formula, space group, theory, remark, alloy formation enthalpy from the P2/m parent compounds Sc₃In₃Ga₂N₈ and Sc₃In₃Al₂N₈ [meV/atom]
Sc3In3AlGaN8, P2/m, HISS, doubtful: it includes the strain energy of another functional's geometry, -0.020